Computed values

With PET-OMat-S (machine-learned potential), we obtain for AgCu8 [P-31m] (-0.5% uniaxial strain along [1-100]) a volume of 12 Å³/atom.

With GGA-PBEsol, we obtain for AgCdHgBSe4 [I-4] (+2% [100] uniaxial strain) a volume of 23 Å³/atom.

Calculations on BaSrTi2O6 [P4/mmm] (+0.8% biaxial strain in the (001) plane) with PET-OMat-S (machine-learned potential) yield an energy relative to the unstrained cell of 1.595 meV/atom and a mean in-plane stress, positive in tension of 2.478 GPa.

Calculations on the H interstitial in 2H-WTe<sub>2</sub> with r2SCAN+rVV10 with HSE06 band edges yield a unpaired electrons (charge +1) of 0.00 and a unpaired electrons (charge 0) of 1.